DFT results

crystal	symmetry	system	functional	remark	result
thallium neptunium tin selenide TlNpSnSe3	P21/m, No. 11	-	r2SCAN+rVV10	-	calculated E_g (direct) 0.62 eV; calculated band gap in the presence of spin-orbit coupling 0.17 eV
Ba2Y2O5	C2/m	Mg on Y's site, in the growth that favours it most	r2SCAN with HSE06 band edges	-	E_f(q = +1, E_F = E_VBM) 1.03 eV; E_f(q = 0, E_F = E_VBM) 1.83 eV; E_f(q = -1, E_F = E_VBM) 2.84 eV
gallium antimonide GaSb	P42/mnm, No. 136	-	HSE06	-	lowest optical phonon frequency at Γ (imaginary shown as negative) 14.31 cm⁻¹
thallium dysprosium sulfide TlDy6S4	C2/m, No. 12	-	r²SCAN	4f moments left out	net magnetization 0.0 μB per atom
yttrium gold oxide YAuO2	R-3m, No. 166	(01-12) surface	r²SCAN	-	surface ionisation energy 5.3 eV
AuSnSb	P213	-	GGA-PBEsol	-	longitudinal acoustic velocity (polycrystalline average) 3.390 km s⁻¹; transverse sound velocity v_t of the polycrystalline aggregate 1.544 km s⁻¹; elastic Debye temperature θ_D 178.7 K
Sr2Zr3O8	C2/m	at 8 GPa	HSE06+BSE	-	lowest direct exciton binding energy 0.858 eV; lowest optically allowed excitonic transition energy 4.987 eV; n_BSE(589 nm) 2.048
a-SiO2/largely crystalline HfO2 with a mixed TiO_x–GaO_x layer (75% Ti, 25% Ga)	-	-	r2SCAN with HSE06's opening	a learned potential made the glass	calculated band gap of the slab 4.274 eV